DFT results

MS-PBEl gives InY₃Mg₂ in P3̄m1 a DOS within ~0.4 eV of EF of 0.782 states/eV per atom.
optB88-vdW gives Ti₃ZrSb₂P₂ in P3m1 a DOS within ~0.4 eV of EF of 0.459 states/eV per atom.
DFT-LDA predicts that a neutral hydrogen interstitial defect (Hᵢ) in PdSrP in P6̄m2 (supercell of 24 atoms) (remark: doubtful) has a DOS within ~0.4 eV of EF of 0.401 states/eV per atom.
r2SCAN meta-GGA predicts that VNb₅N₃ in Cm has a DOS within ~0.4 eV of EF of 0.459 states/eV per atom, a maximum phonon frequency at Γ (simulation cell) of 611.1 cm⁻¹ and a ΔE_mix vs. P3̄1m Nb₂N and P3̄1m V₂N of 35.14 meV per atom.
DFT-LDA gives C₁₄H₁₀N₄S₄ in C2/m (-3.6% uniaxial strain parallel to [001]) a DOS within ~0.4 eV of EF of 0.172 states/eV per atom.
HSE06 hybrid DFT predicts that substitutional boron on the carbon site (B_C) in Nb₂CN in P6₃/mmc (substitution level 1/8) has a DOS within ~0.4 eV of EF of 0.310 states/eV per atom.
DFT-LDA gives PtFeNb₂Ta₂ in Cmme (1:1 superlattice) a DOS within ~0.4 eV of EF of 0.989 states/eV per atom.
HSE06 hybrid DFT gives neutral antisite gold on the scandium sublattice (Au_Sc) in AuPtSc in I4mm (supercell of 27 atoms) a DOS within ~0.4 eV of EF of 0.374 states/eV per atom.
DFT (PBEsol) gives substitutional antimony on the germanium site (Sb_Ge) in TaZr₅Ge₄ in P4/m (substitution level 1/12) a DOS within ~0.4 eV of EF of 0.608 states/eV per atom.
r2SCAN meta-GGA gives Sc2Pd2Pt2Zn3 in Cm a DOS within ~0.4 eV of EF of 0.322 states/eV per atom and a ΔE_mix vs. C2/m Sc₂Pt₄Zn₃ and C2/m Sc₂Pd₄Zn₃ of -12.14 meV per atom.
vdW-DF gives Rh₅Ti in Cmmm a DOS within ~0.4 eV of EF of 1.049 states/eV per atom.
r2SCAN meta-GGA gives WNbTaC₂ in P2/m a DOS within ~0.4 eV of EF of 0.443 states/eV per atom, a VRH shear modulus G of 142.4 GPa, a modulus of elasticity (Hill average) of 368.6 GPa, a maximum phonon frequency at Γ (simulation cell) of 659.2 cm⁻¹, a ΔE_mix vs. R3̄m TaNb₂C₂ and R3̄m TaW₂C₂ of -8.209 meV per atom and a νH of 0.294.
PBEsol+SOC predicts that Pd₉Al₂Mn in P3̄m1 has a DOS within ~0.4 eV of EF of 0.800 states/eV per atom, a max. atomic spin moment ms of 3.803 Bohr magnetons and a maximum magnitude of the site-projected orbital moment of 0.012 Bohr magnetons.
rVV10 predicts that 1T-VSe₂ has a DOS within ~0.4 eV of EF of 0.710 states/eV per atom, a spin polarization P close to the Fermi level of 26.47 %, a maximum phonon frequency at Γ (simulation cell) of 309.0 cm⁻¹ and a max. atomic spin moment ms of 0.811 Bohr magnetons.
SCAN+rVV10 gives Ti₂Ba₂O₅ in P4/mmm a DOS within ~0.4 eV of EF of 0.363 states/eV per atom.
DFT (PBEsol) gives Sn₄AuSb₃ in Pmn2₁ a DOS within ~0.4 eV of EF of 0.225 states/eV per atom.
r2SCAN meta-GGA predicts that the neutral platinum vacancy (V_Pt) (next to 4 Pt and 8 Zn) in Zn₆Pt₅Rh in P2/m (supercell of 24 atoms) has a DOS within ~0.4 eV of EF of 0.262 states/eV per atom.
r2SCAN+SOC gives Au substituting for Cu in MgLaCu2Si2 in C2/m (1 in 8) a DOS within ~0.4 eV of EF of 0.339 states/eV per atom.
rVV10 gives Hf2SnSTeSe4 in P1 a DOS within ~0.4 eV of EF of 0.366 states/eV per atom and a ΔE_mix vs. Cm Hf₂SnSSe₅ and Cm Hf₂SnSTe₅ of -0.862 meV per atom.
DFT (PBEsol) gives InAlCuSc in Pmmm a DOS within ~0.4 eV of EF of 0.537 states/eV per atom.
r2SCAN meta-GGA predicts that AgAu3In8 in P422 (remark: doubtful) has a DOS within ~0.4 eV of EF of 0.320 states/eV per atom.
HSE12s gives RuCoCaSiGe in P4mm (1:1 superlattice) a DOS within ~0.4 eV of EF of 0.372 states/eV per atom.
HSE06 hybrid DFT predicts that VTi₂WO₈ in Cmmm (remark: not the ground state) has a DOS within ~0.4 eV of EF of 0.163 states/eV per atom, a spin polarization P close to the Fermi level of 85.31 % and a max. atomic spin moment ms of 1.773 Bohr magnetons.
r2SCAN meta-GGA predicts that W₃TaB₄ in Cm has a DOS within ~0.4 eV of EF of 0.353 states/eV per atom and a ΔE_mix vs. Cmcm WB and Cmcm TaB of -9.921 meV per atom.